| Formula | Space group | Method | Result | experiment |
|---|---|---|---|---|
| TiNi5Pt6 | Cmmm | r2SCAN | energy above hull 9 meV/atom; cohesive energy 5.54 eV/atom; states at Fermi level 0.80 per eV per atom; unenhanced Sommerfeld coefficient 22.6 mJ/(mol K²); density 15.61 g/cm³; formation energy with spin-orbit coupling -0.361 eV/atom | - |
| tetragonal Rh6WTi | P4/mmm | r2SCAN | energy above hull 0.0 meV/atom; cohesive energy 6.16 eV/atom; states at Fermi level 0.47 per eV per atom; unenhanced Sommerfeld coefficient 8.88 mJ/(mol K²); density 12.6 g/cm³; formation energy with spin-orbit coupling -0.494 eV/atom | - |
| monoclinic CoAgTe4 | C2/m | r2SCAN+rVV10 | energy above hull 40 meV/atom; cohesive energy 3.11 eV/atom; states at Fermi level 0.31 per eV per atom; unenhanced Sommerfeld coefficient 4.38 mJ/(mol K²); density 7.53 g/cm³; formation energy with spin-orbit coupling -0.072 eV/atom | - |
| orthorhombic Pt6Rh5W | Immm | r2SCAN | energy above hull 41 meV/atom; cohesive energy 5.91 eV/atom; states at Fermi level 1.18 per eV per atom; unenhanced Sommerfeld coefficient 33.2 mJ/(mol K²); density 17.68 g/cm³; formation energy with spin-orbit coupling -0.137 eV/atom | - |
| orthorhombic InRhNiLa | Pmma | r2SCAN | energy above hull 32 meV/atom; cohesive energy 4.70 eV/atom; states at Fermi level 0.67 per eV per atom; unenhanced Sommerfeld coefficient 6.28 mJ/(mol K²); density 8.48 g/cm³ | - |
| hexagonal Ga3Ni2Y | P6/mmm | r2SCAN | energy above hull 110 meV/atom; cohesive energy 4.16 eV/atom; states at Fermi level 0.57 per eV per atom; unenhanced Sommerfeld coefficient 7.98 mJ/(mol K²); density 7.32 g/cm³ | - |
| tetragonal SnGa3Ni4Sr2 | P-4m2 | r2SCAN | energy above hull 118 meV/atom; cohesive energy 3.78 eV/atom; states at Fermi level 0.56 per eV per atom; unenhanced Sommerfeld coefficient 13.1 mJ/(mol K²); density 6.68 g/cm³; formation energy with spin-orbit coupling -0.378 eV/atom | - |
| tetragonal In3Mg | I4/mmm | r2SCAN | energy above hull 19 meV/atom; cohesive energy 2.29 eV/atom; states at Fermi level 0.36 per eV per atom; unenhanced Sommerfeld coefficient 3.40 mJ/(mol K²); density 6.29 g/cm³ | - |
| orthorhombic FeBi2SbO8 | Cmmm | r2SCAN | energy above hull 137 meV/atom; cohesive energy 4.13 eV/atom; states at Fermi level 0.21 per eV per atom; unenhanced Sommerfeld coefficient 5.9 mJ/(mol K²); density 7.63 g/cm³; formation energy with spin-orbit coupling -1.164 eV/atom | - |
| LaMnO3 | C2/c | r2SCAN+U | energy above hull 0.0 meV/atom; states at Fermi level 0.05 per eV per atom; unenhanced Sommerfeld coefficient 0.60 mJ/(mol K²); density 6.64 g/cm³ | LaMnO3 (Pnma): density = 6.84 g/cm³ |
| orthorhombic GaNi2Mg6 | Immm | r2SCAN | energy above hull 78 meV/atom; cohesive energy 2.61 eV/atom; states at Fermi level 0.44 per eV per atom; unenhanced Sommerfeld coefficient 9.27 mJ/(mol K²); density 3.38 g/cm³ | - |
| hexagonal IrYGe | P-62m | r2SCAN | energy above hull 32 meV/atom; cohesive energy 6.03 eV/atom; states at Fermi level 0.27 per eV per atom; unenhanced Sommerfeld coefficient 1.92 mJ/(mol K²); density 10.66 g/cm³; formation energy with spin-orbit coupling -0.973 eV/atom | - |
| cubic Sr4As | Pm-3m | r2SCAN+rVV10 | energy above hull 115 meV/atom; cohesive energy 2.74 eV/atom; states at Fermi level 0.60 per eV per atom; unenhanced Sommerfeld coefficient 7.15 mJ/(mol K²); density 3.01 g/cm³ | - |
| orthorhombic Ni2MgY2 | Cmmm | r2SCAN | energy above hull 0.0 meV/atom; cohesive energy 4.19 eV/atom; states at Fermi level 0.69 per eV per atom; unenhanced Sommerfeld coefficient 8.20 mJ/(mol K²); density 5.09 g/cm³ | - |
| tetragonal Rh2MgY | P4/mmm | r2SCAN | energy above hull 0.0 meV/atom; cohesive energy 4.88 eV/atom; states at Fermi level 0.35 per eV per atom; unenhanced Sommerfeld coefficient 3.32 mJ/(mol K²); density 7.64 g/cm³ | - |
| cubic PdCo4Zr | F-43m | r2SCAN | energy above hull 64 meV/atom; cohesive energy 5.01 eV/atom; states at Fermi level 1.04 per eV per atom; unenhanced Sommerfeld coefficient 14.70 mJ/(mol K²); density 9.14 g/cm³ | - |
| Zr2PdAl3 | R-3m | r2SCAN | energy above hull 0.0 meV/atom; cohesive energy 5.13 eV/atom; states at Fermi level 0.51 per eV per atom; unenhanced Sommerfeld coefficient 7.26 mJ/(mol K²); density 5.89 g/cm³ | - |
| tetragonal Ir5Zr4Ca | P4/mmm | r2SCAN | energy above hull 60 meV/atom; cohesive energy 6.86 eV/atom; states at Fermi level 0.65 per eV per atom; unenhanced Sommerfeld coefficient 15.2 mJ/(mol K²); density 12.29 g/cm³; formation energy with spin-orbit coupling -0.798 eV/atom | - |
| rhombohedral Ba2KP | R3m | r2SCAN+rVV10 | energy above hull 30 meV/atom; cohesive energy 2.99 eV/atom; states at Fermi level 0.48 per eV per atom; unenhanced Sommerfeld coefficient 4.52 mJ/(mol K²); density 2.59 g/cm³ | - |
| Mg5AgAu6 | Immm | r2SCAN | energy above hull 3 meV/atom; cohesive energy 3.19 eV/atom; states at Fermi level 0.26 per eV per atom; unenhanced Sommerfeld coefficient 7.4 mJ/(mol K²); density 11.19 g/cm³; formation energy with spin-orbit coupling -0.527 eV/atom | - |
| orthorhombic Cu4LaCa | Immm | r2SCAN | energy above hull 16 meV/atom; cohesive energy 3.74 eV/atom; states at Fermi level 0.60 per eV per atom; unenhanced Sommerfeld coefficient 8.52 mJ/(mol K²); density 5.98 g/cm³ | - |
| tetragonal La3Si2 | P4/mbm | r2SCAN | energy above hull 12 meV/atom; cohesive energy 4.93 eV/atom; states at Fermi level 0.80 per eV per atom; unenhanced Sommerfeld coefficient 9.40 mJ/(mol K²); density 5.55 g/cm³ | density = 5.633 g/cm³ (X-ray) |
| tetragonal Zn6NbTi | P4/mmm | r2SCAN | energy above hull 3 meV/atom; cohesive energy 2.70 eV/atom; states at Fermi level 0.40 per eV per atom; unenhanced Sommerfeld coefficient 7.60 mJ/(mol K²); density 7.50 g/cm³ | - |
| monoclinic PdLa4N | C2/c | r2SCAN | energy above hull 103 meV/atom; cohesive energy 4.81 eV/atom; states at Fermi level 1.01 per eV per atom; unenhanced Sommerfeld coefficient 14.22 mJ/(mol K²); density 6.77 g/cm³ | - |
| tetragonal Ga2Zn2Mg | I4/mmm | r2SCAN | energy above hull 57 meV/atom; cohesive energy 2.11 eV/atom; states at Fermi level 0.20 per eV per atom; unenhanced Sommerfeld coefficient 2.35 mJ/(mol K²); density 5.65 g/cm³ | - |
| tetragonal AgVTi2 | P4/mmm | r2SCAN | energy above hull 43 meV/atom; cohesive energy 4.22 eV/atom; states at Fermi level 0.71 per eV per atom; unenhanced Sommerfeld coefficient 6.68 mJ/(mol K²); density 6.46 g/cm³ | - |
| orthorhombic Rh3W | Pmmn | r2SCAN | energy above hull 12 meV/atom; cohesive energy 6.34 eV/atom; states at Fermi level 0.85 per eV per atom; unenhanced Sommerfeld coefficient 8.00 mJ/(mol K²); density 14.53 g/cm³; formation energy with spin-orbit coupling -0.260 eV/atom | - |
| Hf2CoGe2 | C2/m | r2SCAN | energy above hull 13 meV/atom; cohesive energy 5.68 eV/atom; states at Fermi level 0.56 per eV per atom; unenhanced Sommerfeld coefficient 6.60 mJ/(mol K²); density 11.44 g/cm³; formation energy with spin-orbit coupling -0.643 eV/atom | - |
| tetragonal IrFe2Cr | I4/mmm | r2SCAN | energy above hull 71 meV/atom; cohesive energy 5.07 eV/atom; states at Fermi level 0.78 per eV per atom; unenhanced Sommerfeld coefficient 7.36 mJ/(mol K²); density 11.35 g/cm³; formation energy with spin-orbit coupling -0.078 eV/atom | - |
| Bi3PtO7 | C2221 | r2SCAN | energy above hull 50 meV/atom; cohesive energy 4.00 eV/atom; states at Fermi level 0.30 per eV per atom; unenhanced Sommerfeld coefficient 7.8 mJ/(mol K²); density 9.97 g/cm³; formation energy with spin-orbit coupling -0.929 eV/atom | - |
| trigonal Ga7Mg12La2 | P-3 | r2SCAN | energy above hull 27 meV/atom; cohesive energy 2.59 eV/atom; states at Fermi level 0.38 per eV per atom; unenhanced Sommerfeld coefficient 18.9 mJ/(mol K²); density 3.81 g/cm³ | - |
| rhombohedral SnAl2Au4 | R-3m | r2SCAN | energy above hull 63 meV/atom; cohesive energy 3.68 eV/atom; states at Fermi level 0.25 per eV per atom; unenhanced Sommerfeld coefficient 4.13 mJ/(mol K²); density 11.86 g/cm³; formation energy with spin-orbit coupling -0.247 eV/atom | - |